## VH2BO5 (Cc, No. 9)
DFT (r2SCAN) results
E_form: -1.99 eV per atom